| Formula | Space group | Method | Result |
|---|---|---|---|
| intermetallic AgTiPt$_6$ | P4/mmm | PET-MAD-S 1.6 (machine-learned potential) | bulk modulus B$_0$ 190 GPa |
| Cs$_2$K$_2$IrO$_4$ (cesium potassium iridium oxide) | C2/m | r2SCAN | E$_{hull}$ 5 meV atom⁻¹; cohesive energy of the solid 3.76 eV/atom; theoretical density 5.10 g/cm^3; SOC-corrected formation energy -1.367 eV/atom |